Computed values

Compound, Space group, Functional, Energy above hull [meV/atom], Cohesive energy [eV/atom], States at Fermi level [per eV per atom], Unenhanced Sommerfeld coefficient [mJ/(mol K²)], Density [g/cm³], Formation energy with spin-orbit coupling [eV/atom]
cubic TiRhIrIn, "F-43m, no. 216", r2SCAN, 70, 5.59, 0.51, 4.84, 12.11, -0.670